First-principles data

At the DFT-r2SCAN level, tetragonal Ag2 Si2 Sr1 (I4/mmm, no. 139) shows a S_vib at 50 K of 22.0 J/(mol K), a S_vib at 100 K of 65.5 J/(mol K), a S_vib at 200 K of 133.0 J/(mol K), a S_vib at 298 K of 178.0 J/(mol K), a S_vib at 600 K of 262.5 J/(mol K) and a S_vib at 1000 K of 325.5 J/(mol K). At the DFT-r2SCAN level, glassy Ta–Au–Ti (56 at.% Ta, 35 at.% Au and 9 at.% Ti) (remark: a learned potential made the glass; some cells are partly ordered) shows a S_vib at T = 300 K of 5.10 k_B per atom and a zero-point vibrational energy of 22.2 meV per atom. At the PBEsol+DMFT level, rhombohedral Ru1 Zr4 (R-3m, no. 166) shows a γ of 10.675 mJ/(mol K²). According to r2SCAN+rVV10, C8H8Cl2CoN2S2 (C2/c) has a Cv(50 K) of 67 J/(mol K), a Cv(100 K) of 126 J/(mol K), a Cv(200 K) of 202 J/(mol K), a Cv(298 K) of 264 J/(mol K), a Cv(600 K) of 389 J/(mol K) and a Cv(1000 K) of 467 J/(mol K). According to PET-OMAD-S (machine-learned potential), orthorhombic Al1 Cu1 Ga1 Hf1 (Pmmm, no. 47) has a frequency of the lowest Γ-point optical mode (negative values denote imaginary frequencies) of 93.68 1/cm, an αV/3 (300 K) of 21.37 ×10⁻⁶ K⁻¹, a Grüneisen constant γ at 300 K of 2.863, a heat capacity at 300 K under constant pressure of 99.28 J/(mol K) and an entropy at 298.15 K of 138.60 J/(mol K). According to DFT-r2SCAN, orthorhombic Ca1 Co1 In4 (Cmcm, no. 63) has a distance to the convex hull of 68 meV per atom, a cohesion energy of 2.97 eV atom⁻¹, a total density of states (TDOS) at EF of 0.44 per eV per atom, a γ_bare of 6.24 mJ/(mol K²) and a density ρ of 6.77 g/cm³. According to PBEsol+DMFT, Fe2NiAl3 (P4/mmm) (on the lattice of Fe2IrAl3) has a γ of 31.182 mJ/(mol K²). At the DFT-r2SCAN level, tetragonal Au1 Sr2 Zn7 (P-4m2, no. 115) shows a distance to the convex hull of 55 meV per atom, a cohesion energy of 2.04 eV atom⁻¹, a total density of states (TDOS) at EF of 0.51 per eV per atom, a γ_bare of 12.1 mJ/(mol K²), a density ρ of 6.78 g/cm³ and a DFT+SOC formation energy of -0.308 eV atom⁻¹.